compound  symmetry  method  result
KBa2TaO5  P4/nmm  r²SCAN  theoretical density 6.14 g/cm^3; crystal binding energy relative to isolated atoms 5.90 eV atom⁻¹
antifluorite sodium telluride  -  GGA-PBEsol  isotropic Poisson ratio (VRH) 0.264; polycrystalline longitudinal sound velocity 3.418 km/s; isotropic aggregate V$_{S}$ 1.936 km/s; θ$_{D}$ from the mean sound velocity 202.4 K
tetragonal Li$_{2}$LaTa$_{2}$O$_{7}$  No. 139  r²SCAN  shear modulus μ 73 GPa; Young's modulus 180 GPa
TlAg4Te4  C2/m  a learned potential, on a structure that the potential relaxed and DFT didn't  volume of the MLFF-optimized structure without DFT optimization 26.98 Å³/atom; formation energy from a machine-learning potential on its own relaxed structure without DFT relaxation -0.089 eV atom⁻¹; ΔE$_{MLIP}$ vs. competing phases (MLIP-relaxed, not DFT-relaxed) 35 meV atom⁻¹